{"formula": "Ag2 As1 Sc3 Te4", "sg": "R-3m", "xc": "r²SCAN+rVV10, Reuss's bound at 300 K", "Reuss-averaged bulk modulus BR at 300 K (r2SCAN+vdW) [GPa]": 56.4}